Calculated properties

formula & symmetry & functional & result \\
\hline
HfNbPd$_{4}$ & Pmmm & r2SCAN meta-GGA & unit-cell volume (6 atoms) 98.13 Å³ \\
Heusler ScNi$_{2}$Sn & Fm$\bar{3}$m & r2SCAN meta-GGA & unit-cell volume (16 atoms) 240.2 Å³; volume per atom 15.01 Å³ \\
BaMg2Au2 & I4/mmm & DFT (PBEsol) & unit-cell volume 245.0 Å³; number of formula units Z 2; volume per atom 24.50 Å³ \\
NbRuMo & P3m1 & SevenNet-l3i5 (machine-learned potential) & unit-cell volume (3 atoms) 47.94 Å³ \\
hcp Re & P63/mmc & PW91 & unit-cell volume 30.12 Å³; number of atoms in the cell 2 \\
MnRu4Si3 & I4/mmm & HSE06 hybrid DFT & unit-cell volume 199.9 Å³; number of atoms in the cell 16 \\
LaNi4CuGa2 & R-3m & r2SCAN meta-GGA & unit-cell volume (hexagonal axes) 351.6 Å³; number of formula units Z 3; volume per atom 14.65 Å³ \\
TaMo3 & Cmmm & PET-MAD-S 1.6 (machine-learned potential) & unit-cell volume 130.0 Å³; number of formula units Z 2 \\
In$_{2}$WN$_{4}$ & I$\bar{4}$2d & r2SCAN meta-GGA & unit-cell volume 426.7 Å³; number of atoms in the cell 28; volume per atom 15.24 Å³ \\
MnFe2Pt3Ni6 & Pmm2 & DFT (PBEsol) & unit-cell volume 144.3 Å³; number of atoms in the cell 12; volume per atom 12.03 Å³ \\
HfZr$_{3}$C$_{4}$ & P$\bar{4}$3m & DFT (PBE) & unit-cell volume 130.7 Å³; number of formula units Z 1; volume per atom 16.33 Å³ \\
URu3B2 & P6/mmm & r2SCAN meta-GGA & unit-cell volume (6 atoms) 77.34 Å³ \\
TiNbCAs & P$\bar{6}$m2 & HSE06 hybrid DFT & unit-cell volume (Z = 2) 108.0 Å³ \\
BeNaAgSnSe$_{4}$ & I$\bar{4}$ & MS0 & unit-cell volume 404.3 Å³; number of formula units Z 2; volume per atom 25.27 Å³ \\
SnSeO & P3m1 & r2SCAN+D3(BJ) & unit-cell volume (Z = 4) 215.8 Å³ \\
ScInSe2 & R-3m & r2SCAN+rVV10 & unit-cell volume (hexagonal axes, 12 atoms) 300.7 Å³ \\